Experimentally, Mo5Si3 (I4/mcm) has a density of 8.14 g/cm³ (X-ray). With r²SCAN, we obtain for tetragonal Mo$_5$Si$_3$ a D$_{calc}$ of 8.24 g cm⁻³, an energy relative to competing phases of -27 meV atom⁻¹, a cohesive energy (E$_{coh}$) of 5.67 eV per atom and an electronic DOS g(E$_F$) of 0.50 per eV per atom.